Simulation summary

At the r2SCAN level, CuInO3 (R3m, No. 160) shows an interband imaginary permittivity ε″ at 0.5 eV of 5.7, an interband imaginary permittivity ε″ at 0.75 eV of 3.8, an interband imaginary permittivity ε″ at 1 eV of 3.0, an interband imaginary permittivity ε″ at 1.25 eV of 9.6, an interband imaginary permittivity ε″ at 1.5 eV of 10 and an interband imaginary permittivity ε″ at 2 eV of 4.2.